Computed values

Calculations on Na<sub>2</sub>GeIr<sub>2</sub>S<sub>6</sub> in C2/m, #12 with r2SCAN yield a volume of 19.6 Å³/atom. With r2SCAN+U, we obtain for Ti<sub>3</sub>O<sub>4</sub> in C2/m, #12 an energy of formation of -2.95 eV/atom.